Computed values

When oxide argyrodite Li<sub>6</sub>PO<sub>5</sub>Br is calculated with hybrid DFT (HSE06), the unit-cell volume is 566.6 Å³ and the number of formula units Z is 4.
When HfRuP (space group No. 189) is calculated with rev-vdW-DF2, the unit-cell volume (Z = 3) is 135.1 Å³.
We ran DFT (PBEsol) on WMoSi<sub>3</sub>C<sub>5</sub> (space group No. 160) and found that its unit-cell volume (hexagonal axes) is 338.4 Å³, its number of atoms in the cell is 30 and its volume per atom is 11.28 Å³.
When YSc<sub>2</sub>InN (space group No. 123) is calculated with PET-MAD-S 1.6 (machine-learned potential), the unit-cell volume (Z = 1) is 97.05 Å³ and the volume per atom is 19.41 Å³.
We ran DFT (r2SCAN) on LiNb<sub>2</sub>O<sub>5</sub> (space group No. 65) and found that its unit-cell volume is 194.2 Å³ and its number of atoms in the cell is 16.
We ran DFT (PBEsol) on Sc5Al2InN8 (space group Cmm2) and found that its unit-cell volume (32 atoms) is 343.5 Å³.
When Co<sub>3</sub>Si<sub>5</sub> (space group No. 87) is calculated with DFT (r2SCAN), the unit-cell volume is 380.5 Å³ and the number of formula units Z is 4.
When Zr<sub>2</sub>CS MAX phase is calculated with DFT (r2SCAN), the unit-cell volume is 124.1 Å³ and the number of formula units Z is 2.
When Hf<sub>3</sub>Ru<sub>4</sub>Al (space group No. 47) is calculated with hybrid DFT (HSE06), the unit-cell volume (8 atoms) is 127.4 Å³ and the volume per atom is 15.92 Å³.
We ran MACE-MPA-0 (machine-learned potential) on Mg<sub>3</sub>ZnO<sub>4</sub> (space group No. 166) and found that its unit-cell volume (hexagonal axes) is 234.6 Å³ and its number of formula units Z is 3.
We ran DFT (r2SCAN) on TaRe<sub>2</sub>SiN<sub>2</sub> (space group No. 164) and found that its unit-cell volume (Z = 2) is 153.5 Å³.
When Ca<sub>6</sub>ZrO<sub>8</sub> (space group No. 225) is calculated with CHGNet 0.3.0 (machine-learned potential), the unit-cell volume (60 atoms) is 895.2 Å³.
We ran r2SCAN+rVV10 on GaBi (space group No. 164) and found that its unit-cell volume (4 atoms) is 118.2 Å³.
When V<sub>3</sub>Mn<sub>2</sub> (space group No. 129) is calculated with DFT (r2SCAN), the unit-cell volume is 133.4 Å³ and the number of formula units Z is 2.
We ran DFT (PBEsol) on barytocalcite BaCaC2O6 and found that its unit-cell volume is 262.7 Å³ and its number of formula units Z is 2.
We ran DFT (r2SCAN) on Sn<sub>3</sub>Sb<sub>2</sub> (space group No. 164) and found that its unit-cell volume (5 atoms) is 153.5 Å³.
We ran PET-MAD-S 1.6 (machine-learned potential) on Si<sub>3</sub>Ge<sub>2</sub>C<sub>7</sub> (space group No. 8) and found that its unit-cell volume is 274.9 Å³ and its number of formula units Z is 2.
When CoO(OH) (space group No. 29) is calculated with DFT (r2SCAN), the unit-cell volume (Z = 4) is 109.3 Å³.
When Ba<sub>8</sub>ZnHg<sub>3</sub>O<sub>12</sub> (space group No. 1) is calculated with hybrid DFT (HSE06), the unit-cell volume is 457.3 Å³ and the number of formula units Z is 1.
When Sr<sub>4</sub>As<sub>2</sub>O (space group No. 107) is calculated with TM, the unit-cell volume (14 atoms) is 381.6 Å³ and the volume per atom is 27.25 Å³.
When TaPt<sub>3</sub> (space group No. 11) is calculated with MS2, the unit-cell volume (16 atoms) is 244.2 Å³ and the volume per atom is 15.26 Å³.
We ran DFT (r2SCAN) on IrPd<sub>2</sub>Al<sub>2</sub>Pb (space group No. 129) and found that its unit-cell volume (Z = 2) is 210.1 Å³.
We ran DFT (r2SCAN) on Re<sub>7</sub>CN<sub>2</sub> (space group No. 194) and found that its unit-cell volume (Z = 2) is 235.6 Å³ and its volume per atom is 11.78 Å³.
When Sc<sub>2</sub>HfS<sub>4</sub> (space group No. 65) is calculated with DFT (r2SCAN), the unit-cell volume is 276.2 Å³ and the number of atoms in the cell is 14.